First-principles data

Compound & Space group & Functional & Result \\
\hline
Sr6Bi3O2 & I4/mmm & r²SCAN+rVV10 & rms displacement along one axis at 0 K (Sr) 0.045 Å; rms displacement along one axis at 0 K (Bi) 0.037 Å; rms displacement along one axis at 0 K (O) 0.063 Å \\
Cu$_{3}$Sn & P6$_{3}$/mmc & r2SCAN & rms displacement along one axis at 0 K (Cu) 0.048 Å; rms displacement along one axis at 0 K (Sn) 0.037 Å \\
AgCuAl2Te4 & I-42m & r²SCAN+rVV10 & rms displacement along one axis at 0 K (Ag) 0.051 Å; rms displacement along one axis at 0 K (Cu) 0.053 Å; rms displacement along one axis at 0 K (Al) 0.055 Å; rms displacement along one axis at 0 K (Te) 0.040 Å \\
double perovskite lanthanum magnesium titanate & - & r2SCAN & rms displacement along one axis at 0 K (La) 0.034 Å; rms displacement along one axis at 0 K (Mg) 0.047 Å; rms displacement along one axis at 0 K (Ti) 0.038 Å; rms displacement along one axis at 0 K (O) 0.057 Å \\
Sr$_{5}$O(PO$_{4}$)$_{3}$ & P6$_{3}$/m & r2SCAN & rms displacement along one axis at 0 K (Sr) 0.041 Å; rms displacement along one axis at 0 K (P) 0.041 Å; rms displacement along one axis at 0 K (O) 0.064 Å \\
CaMn(SeO4)2 & I-4m2 & r²SCAN+U & rms displacement along one axis at 0 K (Ca) 0.047 Å; rms displacement along one axis at 0 K (Mn) 0.052 Å; rms displacement along one axis at 0 K (Se) 0.037 Å; rms displacement along one axis at 0 K (O) 0.065 Å \\
Ca3Mg2Cu2Sb4 & P-3m1 & r²SCAN+rVV10 & rms displacement along one axis at 0 K (Ca) 0.055 Å; rms displacement along one axis at 0 K (Mg) 0.059 Å; rms displacement along one axis at 0 K (Cu) 0.052 Å; rms displacement along one axis at 0 K (Sb) 0.039 Å \\
PdAlCr$_{4}$S$_{8}$ & I$\bar{4}$m2 & r2SCAN & rms displacement along one axis at 0 K (Pd) 0.041 Å; rms displacement along one axis at 0 K (Al) 0.050 Å; rms displacement along one axis at 0 K (Cr) 0.042 Å; rms displacement along one axis at 0 K (S) 0.048 Å \\
In$_{4}$AsP$_{3}$ & Amm2 & r²SCAN+rVV10 & rms displacement along one axis at 0 K (In) 0.041 Å; rms displacement along one axis at 0 K (As) 0.042 Å; rms displacement along one axis at 0 K (P) 0.049 Å \\
Cu2ZnTiS4 & I-42m & r2SCAN & rms displacement along one axis at 0 K (Cu) 0.054 Å; rms displacement along one axis at 0 K (Zn) 0.050 Å; rms displacement along one axis at 0 K (Ti) 0.046 Å; rms displacement along one axis at 0 K (S) 0.052 Å \\
Rb2PbThSe4 & P2/m & r²SCAN+rVV10 & rms displacement along one axis at 0 K (Rb) 0.053 Å; rms displacement along one axis at 0 K (Pb) 0.040 Å; rms displacement along one axis at 0 K (Th) 0.032 Å; rms displacement along one axis at 0 K (Se) 0.045 Å \\
GaNb3(PO4)6 & R3 & r2SCAN & rms displacement along one axis at 0 K (Ga) 0.038 Å; rms displacement along one axis at 0 K (Nb) 0.032 Å; rms displacement along one axis at 0 K (P) 0.040 Å; rms displacement along one axis at 0 K (O) 0.062 Å \\